DFT results

With DFT (r2SCAN), we obtain for Sn2Rb2Te3 (space group I2_13) a net magnetisation per formula unit of 0.00 μ_B.
With r2SCAN+D4, we obtain for AsCl9 (space group P-1) a net magnetisation per formula unit of 0.00 μ_B.
With r2SCAN+rVV10, we obtain for NbHgHSe2 (space group P-6m2) a net magnetisation per formula unit of 0.00 μ_B.
Calculations on BaAgS2O8 (space group P-1) with DFT (r2SCAN) yield a net magnetisation per formula unit of 0.00 μ_B.
Calculations on Rb2NO2Br (space group Cm) with r2SCAN+rVV10 yield a net magnetisation per formula unit of 0.00 μ_B.
Calculations on La2ZnCoO6 (space group R-3) with r2SCAN+U yield a net magnetisation per formula unit of 0.00 μ_B.
With DFT (r2SCAN), we obtain for GdPd2Ga (space group Pnma) (remark: the magnetic order is undecided) a net magnetisation per formula unit of 7.33 μ_B.
Calculations on SnSe7 (space group P-3m1) with r2SCAN+rVV10 yield a net magnetisation per formula unit of 0.00 μ_B.
Calculations on ZnPt4Fe (space group P4/mmm) with DFT (LDA) (remark: another spin order may be lower) yield a net magnetisation per formula unit of 3.39 μ_B.
Calculations on IrScLiP (space group F-43m) with DFT (r2SCAN) yield a net magnetisation per formula unit of 0.00 μ_B.
Calculations on NbCrCN (space group P4/mmm) with DFT (PBEsol) yield a net magnetisation per formula unit of 0.00 μ_B.
With DFT (r2SCAN), we obtain for K2Tl3FeO4 (space group Ibam) a net magnetisation per formula unit of 0.00 μ_B.